α-germanium telluride (ε_biax = -1% in the (0001) plane) was studied in r²SCAN, where its lowest zone-center optical phonon frequency (negative if imaginary) equals 114.7 cm^-1.
B2AsN (space group P-4m2) was studied in GGA-PBEsol, where its lowest zone-center optical phonon frequency (negative if imaginary) equals 305.9 cm^-1.